{"compound": "InN0.977Sb0.023", "space_group": "P63mc", "system": "random solid solution", "method": "DFT (r2SCAN)", "alloy mixing energy E_mix [meV/atom]": 32.6, "interaction parameter of mixing Ω_mix [eV per shared site]": 2.939, "theoretical density [g/cc]": 6.86, "excess volume relative to Vegard's law [%]": -0.3}
{"compound": "YSi0.5Co0.5", "space_group": "Cmcm", "system": "random solid solution", "method": "DFT (r2SCAN)", "alloy mixing energy E_mix [meV/atom]": 26.8, "interaction parameter of mixing Ω_mix [eV per shared site]": 0.215, "theoretical density [g/cc]": 5.10, "excess volume relative to Vegard's law [%]": 1.2}
{"compound": "Cr1.25Ta3.75Si3", "space_group": "I4/mcm", "system": "random alloy", "method": "DFT (r2SCAN)", "alloy mixing energy E_mix [meV/atom]": 43.7, "interaction parameter of mixing Ω_mix [eV per shared site]": 0.373, "theoretical density [g/cc]": 11.35, "excess volume relative to Vegard's law [%]": 2.1}
{"compound": "HfZrC (23.3% Hf)", "space_group": "Fm-3m", "system": "random solid solution", "method": "DFT (r2SCAN)", "alloy mixing energy E_mix [meV/atom]": 2.3, "interaction parameter of mixing Ω_mix [eV per shared site]": 0.026, "theoretical density [g/cc]": 7.93, "excess volume relative to Vegard's law [%]": 0.0}
{"compound": "Pb0.733In0.267Te", "space_group": "Fm-3m", "system": "random solid solution", "method": "r²SCAN+rVV10", "alloy mixing energy E_mix [meV/atom]": 25.7, "interaction parameter of mixing Ω_mix [eV per shared site]": 0.263, "theoretical density [g/cc]": 7.81, "excess volume relative to Vegard's law [%]": 0.1}
{"compound": "Nb0.75Mn0.25Rh", "space_group": "P4/mmm", "system": "random solid solution", "method": "DFT (r2SCAN)", "alloy mixing energy E_mix [meV/atom]": 2.1, "interaction parameter of mixing Ω_mix [eV per shared site]": 0.022, "theoretical density [g/cc]": 10.11, "excess volume relative to Vegard's law [%]": 0.1}
{"compound": "BiV0.5As0.5O4", "space_group": "I41/a", "system": "random alloy", "method": "DFT (r2SCAN)", "alloy mixing energy E_mix [meV/atom]": -1.3, "interaction parameter of mixing Ω_mix [eV per shared site]": -0.030, "theoretical density [g/cc]": 7.33, "excess volume relative to Vegard's law [%]": 0.0}
{"compound": "YLuO3", "space_group": "Ia-3", "system": "random solid solution", "method": "DFT (r2SCAN)", "alloy mixing energy E_mix [meV/atom]": 3.0, "interaction parameter of mixing Ω_mix [eV per shared site]": 0.030, "theoretical density [g/cc]": 7.19, "excess volume relative to Vegard's law [%]": 0.0}
{"compound": "Sr(Gd0.25Y0.75)2O4", "space_group": "Pnma", "system": "random solid solution", "method": "DFT (r2SCAN)", "alloy mixing energy E_mix [meV/atom]": 0.8, "interaction parameter of mixing Ω_mix [eV per shared site]": 0.015, "total spin moment per atom [μB per atom]": 0.00, "theoretical density [g/cc]": 5.85, "excess volume relative to Vegard's law [%]": 0.0}
{"compound": "BaSi0.375Ge0.625O3", "space_group": "P212121", "system": "random alloy", "method": "DFT (r2SCAN)", "alloy mixing energy E_mix [meV/atom]": 2.9, "interaction parameter of mixing Ω_mix [eV per shared site]": 0.061, "theoretical density [g/cc]": 4.79, "excess volume relative to Vegard's law [%]": 0.1}
{"compound": "Sr1.476Ca1.524SnO", "space_group": "Pm-3m", "system": "random solid solution", "method": "r²SCAN+rVV10", "alloy mixing energy E_mix [meV/atom]": 20.2, "interaction parameter of mixing Ω_mix [eV per shared site]": 0.135, "theoretical density [g/cc]": 4.41, "excess volume relative to Vegard's law [%]": 0.5}
{"compound": "La3Ir0.625Nb0.375O7", "space_group": "Cmcm", "system": "random solid solution", "method": "DFT (r2SCAN)", "alloy mixing energy E_mix [meV/atom]": -0.6, "interaction parameter of mixing Ω_mix [eV per shared site]": -0.030, "theoretical density [g/cc]": 7.00, "excess volume relative to Vegard's law [%]": 0.5}